We ran Eliashberg theory (on r²SCAN's linear response, with PBEsol's spin-orbit correction) on SrSb3 (space group C2/m, no. 12) and found that its Sommerfeld coefficient γ in r2SCAN, with any correction for spin-orbit coupling is 1.93 mJ/(mol K²), its superconducting temperature by anisotropic Eliashberg theory in r2SCAN, with any correction for spin-orbit coupling is 0.0 K, its electron-phonon coupling λ is 0.30, its superconducting temperature by isotropic Eliashberg theory in r2SCAN, with any correction for spin-orbit coupling is 0.0 K, its product of λ and the phonons' mean square energy in r2SCAN, with any correction for spin-orbit coupling is 34 meV² and its logarithmic mean energy of the phonons that couple is 7.7 meV.